First-principles data

* Ba4Ir2O9 [P321, trigonal], double counting: fixed, kelvin: 600: r2SCAN+DMFT at 600 K with a fixed double counting magnetic-ion share of the DMFT DOS at the gap edge where that share is smaller (0 if gapless or if a wide band sets the gap) 0.00 %
* Lu3Ru [Pnma, orthorhombic]: r2SCAN+DMFT at 600 K with a fixed double counting magnetic-ion share of the DMFT DOS at the gap edge where that share is smaller (0 if gapless or if a wide band sets the gap) 0.00 %
* TiNb3PS5 [P2_1, monoclinic], double counting: fixed, bands: pbesol, kelvin: 600: PBEsol+DMFT at 600 K with a fixed double counting magnetic-ion share of the DMFT DOS at the gap edge where that share is smaller (0 if gapless or if a wide band sets the gap) 0.00 %
* Co4Sn [R-3m, rhombohedral], double counting: fixed, bands: r2scan, kelvin: 600: r2SCAN+DMFT at 600 K with a fixed double counting magnetic-ion share of the DMFT DOS at the gap edge where that share is smaller (0 if gapless or if a wide band sets the gap) 0.00 %
* Sc2V2C3 [C2/m, monoclinic]: r2SCAN+DMFT at 600 K with a fixed double counting magnetic-ion share of the DMFT DOS at the gap edge where that share is smaller (0 if gapless or if a wide band sets the gap) 0.00 %
* Mg3Ti2VN6 [C2/m, monoclinic], double counting: fixed, bands: pbesol, kelvin: 600: PBEsol+DMFT at 600 K with a fixed double counting magnetic-ion share of the DMFT DOS at the gap edge where that share is smaller (0 if gapless or if a wide band sets the gap) 0.00 %
* W2Fe3Si [P6_3/mmc, hexagonal], double counting: fixed, kelvin: 600: r2SCAN+DMFT at 600 K with a fixed double counting magnetic-ion share of the DMFT DOS at the gap edge where that share is smaller (0 if gapless or if a wide band sets the gap) 0.00 %
* Pd20Au3Ge6 [Fm-3m, cubic], double counting: fixed, bands: pbesol, kelvin: 600: PBEsol+DMFT at 600 K with a fixed double counting magnetic-ion share of the DMFT DOS at the gap edge where that share is smaller (0 if gapless or if a wide band sets the gap) 0.00 %